Calculated properties

## La3SbAs [Pnma, No. 62]
r2SCAN+rVV10 results
formation energy per atom: -1.34 eV/atom